Calculated properties

DFT (r2SCAN) gives Y2Ru2Al (space group Immm) a convex hull distance ΔE_hull of 0.0 meV/atom, a cohesive energy of the solid of 5.39 eV per atom, a density of states at the Fermi level of 0.68 per eV per atom, a Sommerfeld parameter γ from the bare DOS at E_F of 8.05 mJ/(mol K²) and a density of 6.75 g/cm³.
r2SCAN+rVV10 gives NiAuTe2 (nickel gold telluride) (space group #166) a convex hull distance ΔE_hull of 123 meV/atom, a cohesive energy of the solid of 3.49 eV per atom, a density of states at the Fermi level of 0.25 per eV per atom, a Sommerfeld parameter γ from the bare DOS at E_F of 2.36 mJ/(mol K²), a density of 8.61 g/cm³ and a spin-orbit-corrected formation energy per atom of -0.046 eV per atom.